DFT results

orthorhombic Ti₆NbRh₅ (space group Immm, orthorhombic) was studied in r2SCAN, where its elastic constant (C11) equals 279 GPa, its elastic constant (C12) equals 156 GPa, its elastic constant (C13) equals 161 GPa, its elastic constant (C22) equals 264 GPa, its elastic constant (C23) equals 152 GPa and its elastic constant (C33) equals 285 GPa.
Within r2SCAN, rhombohedral Sc₈AsSe₄S₃ (space group R3̄m, rhombohedral) is found to have a volume of 19 Å³/atom.
Electron transport in benitoite-type KCaP₃O₉ was studied in HSE06 with spin–orbit coupling, where its Seebeck coefficient at 600 K (doping 1e+18 per cm³) equals -502 μV/K, its Seebeck coefficient at 600 K (doping 1e+19 per cm³) equals -306 μV/K and its Seebeck coefficient at 600 K (doping 1e+20 per cm³) equals -133 μV/K.
Within r2SCAN+rVV10, monoclinic SiTeS (space group P2₁/c, monoclinic) is found to have an exfoliation energy of 13.4 meV/Å², a depth of a free layer's highest filled level below the vacuum's of 5.867 eV, a net moment of a free layer of 0 μB per nm², a calculated excess of a free layer's least direct gap over its band gap of 0.01 eV and a calculated excess of a free layer's band gap over the crystal's of 0.22 eV.